Calculated properties

1. MnCoRhGe (F-43m): DFT (r2SCAN) maximum phonon wavenumber 279 cm⁻¹, arithmetic mean of the phonon frequencies 192 cm⁻¹, θ_D (from mean phonon frequency) 368 K, largest phonon band gap 27 cm⁻¹, ZPE 35.6 meV atom⁻¹, isochoric specific heat capacity (298 K) 0.320 J/(g K)
2. double perovskite Sr2DyRuO6: DFT (r2SCAN) maximum phonon wavenumber 763 cm⁻¹, arithmetic mean of the phonon frequencies 303 cm⁻¹, θ_D (from mean phonon frequency) 581 K, largest phonon band gap 107 cm⁻¹, ZPE 56.3 meV atom⁻¹, isochoric specific heat capacity (298 K) 0.380 J/(g K)
3. YbCl2 (Pbca): DFT (r2SCAN) maximum phonon wavenumber 249 cm⁻¹, arithmetic mean of the phonon frequencies 135 cm⁻¹, θ_D (from mean phonon frequency) 259 K, largest phonon band gap 9 cm⁻¹, ZPE 25.1 meV atom⁻¹, isochoric specific heat capacity (298 K) 0.294 J/(g K)
4. Mg2Te3O8 (C2/c): DFT (r2SCAN) maximum phonon wavenumber 795 cm⁻¹, zone-center wavenumber ν_LO of the highest longitudinal mode 795 cm⁻¹, arithmetic mean of the phonon frequencies 359 cm⁻¹, θ_D (from mean phonon frequency) 689 K, largest phonon band gap 17 cm⁻¹, ZPE 66.8 meV atom⁻¹
5. Ba2Ni7F18 (P-1): r2SCAN+U maximum phonon wavenumber 546 cm⁻¹, zone-center wavenumber ν_LO of the highest longitudinal mode 546 cm⁻¹, arithmetic mean of the phonon frequencies 270 cm⁻¹, θ_D (from mean phonon frequency) 517 K, largest phonon band gap 0 cm⁻¹, ZPE 50.1 meV atom⁻¹
6. SrV4O9 (P4/n): r2SCAN+U maximum phonon wavenumber 1072 cm⁻¹, zone-center wavenumber ν_LO of the highest longitudinal mode 1072 cm⁻¹, arithmetic mean of the phonon frequencies 399 cm⁻¹, θ_D (from mean phonon frequency) 765 K, largest phonon band gap 272 cm⁻¹, ZPE 74.1 meV atom⁻¹
7. Sr4RhNbO8 (Cmmm): DFT (r2SCAN) maximum phonon wavenumber 861 cm⁻¹, arithmetic mean of the phonon frequencies 302 cm⁻¹, θ_D (from mean phonon frequency) 580 K, largest phonon band gap 32 cm⁻¹, ZPE 56.2 meV atom⁻¹, isochoric specific heat capacity (298 K) 0.423 J/(g K)
8. Sm2Co(SO4)2(TeO3)2 (P-1): r2SCAN+U maximum phonon wavenumber 1223 cm⁻¹, zone-center wavenumber ν_LO of the highest longitudinal mode 1222 cm⁻¹, arithmetic mean of the phonon frequencies 422 cm⁻¹, θ_D (from mean phonon frequency) 809 K, largest phonon band gap 204 cm⁻¹, ZPE 78.4 meV atom⁻¹
9. double perovskite Ba2ZnMoO6: DFT (r2SCAN) maximum phonon wavenumber 779 cm⁻¹, arithmetic mean of the phonon frequencies 297 cm⁻¹, θ_D (from mean phonon frequency) 569 K, largest phonon band gap 95 cm⁻¹, ZPE 55.2 meV atom⁻¹, isochoric specific heat capacity (298 K) 0.384 J/(g K)
10. CuZrF6 (P-1): DFT (r2SCAN) maximum phonon wavenumber 658 cm⁻¹, zone-center wavenumber ν_LO of the highest longitudinal mode 658 cm⁻¹, arithmetic mean of the phonon frequencies 264 cm⁻¹, θ_D (from mean phonon frequency) 506 K, largest phonon band gap 23 cm⁻¹, ZPE 49.0 meV atom⁻¹
11. Ta4AlC3 MAX phase: DFT (r2SCAN) maximum phonon wavenumber 690 cm⁻¹, arithmetic mean of the phonon frequencies 343 cm⁻¹, θ_D (from mean phonon frequency) 657 K, largest phonon band gap 207 cm⁻¹, ZPE 63.7 meV atom⁻¹, isochoric specific heat capacity (298 K) 0.195 J/(g K)
12. In3O2F5 (Pnma): DFT (r2SCAN) maximum phonon wavenumber 628 cm⁻¹, zone-center wavenumber ν_LO of the highest longitudinal mode 628 cm⁻¹, arithmetic mean of the phonon frequencies 291 cm⁻¹, θ_D (from mean phonon frequency) 558 K, largest phonon band gap 0 cm⁻¹, ZPE 54.1 meV atom⁻¹
13. Na2Ca3Si3O10 (C2/c): DFT (r2SCAN) maximum phonon wavenumber 1061 cm⁻¹, zone-center wavenumber ν_LO of the highest longitudinal mode 1061 cm⁻¹, arithmetic mean of the phonon frequencies 424 cm⁻¹, θ_D (from mean phonon frequency) 813 K, largest phonon band gap 117 cm⁻¹, ZPE 78.8 meV atom⁻¹
14. Ca2ZnP2 (Cmc21): DFT (r2SCAN) maximum phonon wavenumber 353 cm⁻¹, zone-center wavenumber ν_LO of the highest longitudinal mode 353 cm⁻¹, arithmetic mean of the phonon frequencies 197 cm⁻¹, θ_D (from mean phonon frequency) 378 K, largest phonon band gap 0 cm⁻¹, ZPE 36.7 meV atom⁻¹
15. KGe3TaO9 (P-6c2): DFT (r2SCAN) maximum phonon wavenumber 987 cm⁻¹, arithmetic mean of the phonon frequencies 387 cm⁻¹, θ_D (from mean phonon frequency) 742 K, largest phonon band gap 157 cm⁻¹, ZPE 72.0 meV atom⁻¹, isochoric specific heat capacity (298 K) 0.440 J/(g K)
16. NiSeO4 (Cmcm): r2SCAN+U maximum phonon wavenumber 950 cm⁻¹, zone-center wavenumber ν_LO of the highest longitudinal mode 950 cm⁻¹, arithmetic mean of the phonon frequencies 406 cm⁻¹, θ_D (from mean phonon frequency) 779 K, largest phonon band gap 202 cm⁻¹, ZPE 75.5 meV atom⁻¹
17. A-type Pr2O3 (P-3m1): DFT (r2SCAN) maximum phonon wavenumber 581 cm⁻¹, zone-center wavenumber ν_LO of the highest longitudinal mode 581 cm⁻¹, arithmetic mean of the phonon frequencies 276 cm⁻¹, θ_D (from mean phonon frequency) 529 K, largest phonon band gap 0 cm⁻¹, ZPE 51.3 meV atom⁻¹
18. CuFeV4O12 (C2): r2SCAN+U maximum phonon wavenumber 972 cm⁻¹, zone-center wavenumber ν_LO of the highest longitudinal mode 955 cm⁻¹, arithmetic mean of the phonon frequencies 385 cm⁻¹, θ_D (from mean phonon frequency) 738 K, largest phonon band gap 77 cm⁻¹, ZPE 71.6 meV atom⁻¹
19. CH3LiO3 (Pna21): r2SCAN+rVV10 maximum phonon wavenumber 3494 cm⁻¹, zone-center wavenumber ν_LO of the highest longitudinal mode 3494 cm⁻¹, arithmetic mean of the phonon frequencies 959 cm⁻¹, θ_D (from mean phonon frequency) 1840 K, largest phonon band gap 1253 cm⁻¹, ZPE 178.4 meV atom⁻¹
20. NiCo2S4 (Fd-3m): DFT (r2SCAN) maximum phonon wavenumber 415 cm⁻¹, arithmetic mean of the phonon frequencies 265 cm⁻¹, θ_D (from mean phonon frequency) 508 K, largest phonon band gap 14 cm⁻¹, ZPE 49.2 meV atom⁻¹, isochoric specific heat capacity (298 K) 0.496 J/(g K)
21. Cd2ZnTe3 (Cc): r2SCAN+rVV10 maximum phonon wavenumber 190 cm⁻¹, zone-center wavenumber ν_LO of the highest longitudinal mode 190 cm⁻¹, arithmetic mean of the phonon frequencies 110 cm⁻¹, θ_D (from mean phonon frequency) 211 K, largest phonon band gap 8 cm⁻¹, ZPE 20.4 meV atom⁻¹
22. PtCrSnO6 (P42nm): DFT (r2SCAN) (remark: may be too low, without LO-TO splitting) maximum phonon wavenumber 768 cm⁻¹
23. SrPdRuO6 (P312): DFT (r2SCAN) (remark: has imaginary modes; may be too low, without LO-TO splitting) maximum phonon wavenumber 682 cm⁻¹
24. CrZrSnO6 (P42nm): r2SCAN+U maximum phonon wavenumber 782 cm⁻¹, arithmetic mean of the phonon frequencies 372 cm⁻¹, θ_D (from mean phonon frequency) 714 K, largest phonon band gap 0 cm⁻¹, ZPE 69.2 meV atom⁻¹, isochoric specific heat capacity (298 K) 0.472 J/(g K)